Crystal	Symmetry	Case	Functional	Remark	Result
CaMg2CdO4	Cmmm	-	DFT-LDA	doubtful: it includes the strain energy of another functional's geometry	energy of mixing from CaMg3O4 and CaCd3O4 in the Cmmm structure 85.27 meV/atom
CaIn2F8	C2/m	Zr on In's site	r²SCAN with HSE06 band edges	further charges may be stable	zero phonon line (hole capture at charge 0) 5.51 eV; relaxation energy (hole capture at charge 0) 2.31 eV; mean phonon energy (hole capture at charge 0) 42 meV; lower bound on the Huang Rhys factor (hole capture at charge 0) 54.6; classical barrier to nonradiative capture (hole capture at charge 0) 1.10 eV; emission peak if radiative (hole capture at charge 0) 3.19 eV